Computed values

Formula	Space group	Case	Theory	Remark	Result
strontium metaniobate (SrNb2O6)	P-31m, no. 162	-	DFT (r2SCAN)	-	mean Bader basin volume (Sr) 17.8 Å³; mean Bader basin volume (Nb) 8.9 Å³; mean Bader basin volume (O) 15.7 Å³
CaMgTe2	Pnma	-	hybrid DFT (HSE06)	-	calculated least direct gap 2.42 eV; calculated band gap with spin-orbit coupling 2.16 eV
Pd12In3Sb	P4/mmm, no. 123	-	DFT (r2SCAN)	-	mean Bader charge (Pd) -0.27 e; mean Bader charge (In) 0.85 e; mean Bader charge (Sb) 0.70 e
SrYCuSe3	P21/m, no. 11	-	r2SCAN+rVV10 shifted to the HSE06 gap	-	calculated onset above band gap 0.90 eV; onset of direct absorption at 10 per μm 3.27 eV; direct absorption at 589 nm 0.32 per μm; efficiency of an ideal solar cell 0.5 μm thick by direct absorption 10.1 %
TiVFeRu	P4mm	-	DFT (r2SCAN)	-	field gradient's asymmetry (Fe) 0.00; field gradient Vzz (Ru) 1.69 ×10²¹ V/m²; field gradient's asymmetry (Ru) 0.00; quadrupole coupling size (Ru) 18.8 MHz; highest NQR line (Ru) 5.64 MHz
Fe4Pt4AlGa	P2/m, no. 10	-	DFT-PBEsol	-	density of states within about 0.4 eV of the Fermi level 0.766 states/eV per atom; spin polarisation near the Fermi level -43.74 %; shear modulus (Hill average) 59.46 GPa; Young's modulus (Hill average) 162.6 GPa; highest zone-centre vibration of the computed cell 326.3 cm⁻¹; largest spin moment on one atom 2.675 μB
Ti2PdAu	P4/mmm, no. 123	-	DFT (r2SCAN)	metallic, and in good metals electrons carry most of the heat	bulk over shear modulus 2.64; longitudinal sound speed 4.77 km/s; transverse sound speed 2.39 km/s; mean sound speed 2.68 km/s; Debye temperature 317 K; minimum lattice thermal conductivity 0.83 W/(m K)
HfTi2MnCo8	R3m	-	DFT (r2SCAN)	-	quadrupole coupling size (Mn) 2.97 MHz; highest NQR line (Mn) 0.892 MHz
K(H2SO4)(HSO4)	P21/c, no. 14	(010) surface plane, 2 O termination above a half-occupied layer of K and S, from the bulk band edges	hybrid DFT (HSE06)	-	surface electron affinity 0.7 eV
ZrVAl	Amm2, no. 38	-	DFT (r2SCAN)	-	nearest neighbours (V–V) 2.45 Å; nearest neighbours (Al–Al) 2.59 Å; nearest neighbours (V–Al) 2.59 Å; nearest neighbours (Zr–Al) 3.06 Å; nearest neighbours (Zr–V) 3.06 Å
hexagonal La2O3	P-3m1	Co on La's site, in the growth that favours it most	r2SCAN with HSE06 band edges	-	formation energy with Fermi level at valence band top (charge -1) 3.97 eV; formation energy with Fermi level at valence band top (charge -2) 8.13 eV
HgI2 on In2Se3-oct	-	-	r2SCAN+rVV10	-	binding energy 9.44 meV/Å²; spacing 3.599 Å; interface dipole -0.057 eV
Zr5Si2P2	Cmce, no. 64	-	DFT (r2SCAN)	-	volume 18 Å³ per atom
orthorhombic calcium titanate	-	native Ti interstitial, in the growth limit that most favours this defect	r2SCAN with HSE06 band edges	further charges may be stable; By its imaginary polar vibration the perfect crystal would distort at 0 K, and these numbers are for the undistorted form	formation energy with Fermi level in mid gap -3.70 eV
Sc3Ag2	P4/mmm, no. 123	-	DFT (r2SCAN)	-	states at the Fermi level 0.77 per eV per atom
TaSe2 contact to monolayer WSSe (Se side down)	-	-	r2SCAN+rVV10 with HSE06 band edges	this method failed a lab check: a barrier's change between two contacts, against spectra	electron barrier 1.937 eV; hole barrier -0.007 eV
Ni8Ge2As	Immm, no. 71	-	DFT (r2SCAN)	-	interband ε2 (0.5 eV) 83; interband ε2 (0.75 eV) 60; interband ε2 (1 eV) 44; interband ε2 (1.25 eV) 40; interband ε2 (1.5 eV) 28; interband ε2 (2 eV) 15
RhPd3As2	Ibam, no. 72	-	DFT (r2SCAN)	-	unscreened plasma energy of free electrons 3.78 eV; least unscreened plasma energy over polarisations 2.80 eV; lowest plasmon 15.75 eV; plasmonic quality −ε1/ε2 at 633 nm 0.01; sunlight absorbed by an opaque piece 46 %; daylight through a 10 nm film 28 %
La3Co4	Immm, no. 71	-	DFT (r2SCAN)	-	elastic constant (C44) 23.6 GPa; elastic constant (C55) 12.4 GPa; elastic constant (C66) 19.6 GPa
C2H8Hg3NSb3Se8	Aem2, no. 39	-	r2SCAN+rVV10 shifted to the HSE06 gap	-	calculated onset above band gap 0.03 eV; onset of direct absorption at 10 per μm 2.70 eV; direct absorption at 589 nm 0.00 per μm; efficiency of an ideal solar cell 0.5 μm thick by direct absorption 12.6 %
Cd(IO3)F	P212121, no. 19	-	DFT (r2SCAN)	-	electrons per atom (filled shells, F 2p) 5.7; band centre from the valence band top (filled shells, F 2p) -2.46 eV
SbW/amorphous HfO2 interface	-	-	DFT (r2SCAN)	a learned potential made the glass; this method failed a lab check: effective work function on HfO₂	effective work function 4.47 eV
Ba2TiVS6	C2/m, no. 12	-	DFT (r2SCAN)	-	energy above hull 55 meV/atom; cohesive energy 4.87 eV/atom; density 4.14 g/cm³
BaCuScTe3	Cmcm, no. 63	free holes	HSE06 with spin–orbit coupling	-	Seebeck coefficient at 900 K (doping 1e+18 per cm³) 246 μV/K; Seebeck coefficient at 900 K (doping 1e+19 per cm³) 329 μV/K; Seebeck coefficient at 900 K (doping 1e+20 per cm³) 173 μV/K
CaAg6In6	Immm, no. 71	-	DFT (r2SCAN)	-	plasma frequency 4.98 eV; rms Fermi velocity 7.59 ×10⁵ m/s; resistivity times mean free path 16.2 ×10⁻¹⁶ Ω m²; lowest plasma frequency 4.50 eV; highest plasma frequency 5.38 eV; resistivity times mean free path along best axis 14.4 ×10⁻¹⁶ Ω m²
Hf4Fe3Ru	P4/mmm, no. 123	-	DFT (r2SCAN)	-	nearest neighbours (Hf–Fe) 2.72 Å; nearest neighbours (Hf–Ru) 2.78 Å
CoMnO4	C2/c, no. 15	-	hybrid DFT (HSE06)	-	sizes of the largest moments within atomic spheres (Mn) 2.65 μB; sizes of the largest moments within atomic spheres (Co) 1.02 μB
MoPt2Au2	P-3m1, no. 164	-	hybrid DFT (HSE06)	-	formation energy -0.1 eV per atom
wolframite-type scandium tantalate	-	(110) surface plane	DFT (r2SCAN)	-	surface energy 1.4 J/m²
Cs2YMg3F12	R-3m, no. 166	-	DFT (r2SCAN)	-	plasma frequency 0.58 eV; rms Fermi velocity 0.59 ×10⁵ m/s; resistivity times mean free path 92.6 ×10⁻¹⁶ Ω m²; lowest plasma frequency 0.18 eV; highest plasma frequency 0.69 eV; resistivity times mean free path along best axis 65.0 ×10⁻¹⁶ Ω m²
Ti6CrRh5	Cmmm	-	DFT (r2SCAN)	-	mean Bader charge (Ti) 1.38 e; mean Bader charge (Cr) -0.54 e; mean Bader charge (Rh) -1.55 e
LiBa4CuC2O10	I-42m	+1.5% uniaxial strain along [100], other dimensions held	GLLB-SC	-	calculated band gap 2.3 eV